Calculated properties

r2SCAN run on Fe2TiSn [P4/mmm, #123] finished: mean Bader basin volume (Fe) = 14.9 Å³, mean Bader basin volume (Ti) = 10.7 Å³, mean Bader basin volume (Sn) = 21.0 Å³
r2SCAN run on IrCu2Zn5 [I4/mmm, #139] finished: mean Bader basin volume (Ir) = 19.8 Å³, mean Bader basin volume (Cu) = 12.7 Å³, mean Bader basin volume (Zn) = 11.8 Å³
r²SCAN+rVV10 run on Tl3CrSb2Se6 [C2/m, #12] finished: mean Bader basin volume (Tl) = 29.6 Å³, mean Bader basin volume (Cr) = 11.3 Å³, mean Bader basin volume (Sb) = 22.0 Å³, mean Bader basin volume (Se) = 28.9 Å³
r2SCAN run on Li2AgTcF8 [Cmmm, #65] finished: mean Bader basin volume (Li) = 3.2 Å³, mean Bader basin volume (Ag) = 15.7 Å³, mean Bader basin volume (Tc) = 10.2 Å³, mean Bader basin volume (F) = 14.1 Å³
r²SCAN+rVV10 run on CsCdNpSe3 [Cmcm, #63] finished: mean Bader basin volume (Cs) = 38.5 Å³, mean Bader basin volume (Cd) = 20.3 Å³, mean Bader basin volume (Np) = 22.1 Å³, mean Bader basin volume (Se) = 37.7 Å³
r2SCAN run on tripotassium hydrogen diselenate [C2/c, #15] finished: mean Bader basin volume (K) = 19.5 Å³, mean Bader basin volume (H) = 1.1 Å³, mean Bader basin volume (Se) = 8.4 Å³, mean Bader basin volume (O) = 17.4 Å³
r2SCAN run on V4WFe5 [P4/mmm, #123] finished: mean Bader basin volume (V) = 10.6 Å³, mean Bader basin volume (W) = 16.3 Å³, mean Bader basin volume (Fe) = 13.9 Å³
r²SCAN+rVV10 run on AlGeS [R-3m, #166] finished: mean Bader basin volume (Al) = 7.0 Å³, mean Bader basin volume (Ge) = 24.8 Å³, mean Bader basin volume (S) = 34.6 Å³
r²SCAN+rVV10 run on C6H8ClNO [P21/c, #14] finished: mean Bader basin volume (C) = 10.3 Å³, mean Bader basin volume (H) = 4.4 Å³, mean Bader basin volume (O) = 17.2 Å³, mean Bader basin volume (N) = 12.7 Å³, mean Bader basin volume (Cl) = 34.9 Å³
r²SCAN+rVV10 run on Ba3GeS5 [I4/mcm, #140] finished: mean Bader basin volume (Ba) = 26.3 Å³, mean Bader basin volume (Ge) = 12.1 Å³, mean Bader basin volume (S) = 30.5 Å³
r2SCAN run on TlAl(BO3)2 [R-3, #148] finished: mean Bader basin volume (Tl) = 14.8 Å³, mean Bader basin volume (Al) = 3.2 Å³, mean Bader basin volume (B) = 1.5 Å³, mean Bader basin volume (O) = 12.5 Å³
r2SCAN run on Sr2Cu3GaGe4 [P-4m2] finished: mean Bader basin volume (Sr) = 17.9 Å³, mean Bader basin volume (Cu) = 16.1 Å³, mean Bader basin volume (Ga) = 17.5 Å³, mean Bader basin volume (Ge) = 21.8 Å³